crystal  symmetry  functional  result
Al3GaN2PSb  No. 38  r²SCAN  mean Al–neighbor distance (2 nearest neighbors) 1.982 Å
Ba3SnTe4  No. 25  GGA-PBEsol  formation energy from the elements -1.4 eV atom⁻¹